Computed values

PBE+D3(BJ) gives W2SeTe3 (P-3m1) a volume of the unit cell of 275.4 Å³ and a number of formula units Z of 2. DFT (LDA) predicts that Bi2O2Se (I4/mmm) has a unit cell volume of 177.5 Å³ and a number of atoms in the cell of 10.